Simulation summary

SnS in Pnma, temperature: 300, carriers: holes, doping: 19; strained cells' stresses (r2SCAN+rVV10); longitudinal modulus, as AMSET was given it 62 GPa